Computed values

Crystal; Space group; Case; Functional; Formation energy from the elements [eV atom⁻¹]
BeCrS7Y3; P63, no. 173; -; r²SCAN; -1.88
solongoite B3Ca2ClH4O8; -; -; r²SCAN; -2.31
Ru3O4; Pmn21; -; r²SCAN; -0.92
Fe3GaSn2; P6/mmm, no. 191; -; r²SCAN; 0.00
Cs2PdI3Br; Amm2; -; r²SCAN+rVV10; -1.18
Th5Pb3; P63/mcm; -; r²SCAN; -0.39
Au2PdZr; Pmmn, no. 59; -; r²SCAN; -0.67
BiCa3O; Pm-3m, no. 221; spin-unpolarized; r²SCAN+rVV10; -1.74
CoGe2MnSc; I-4m2, no. 119; -; r²SCAN; -0.45
HgNiSe2; C2/m, no. 12; -; r²SCAN+rVV10; -0.28
Pb2S3SeZn2; R3m, no. 160; -; HSE; -0.60
Ba24PbS56Th7; Amm2, no. 38; -; r²SCAN+rVV10; -1.95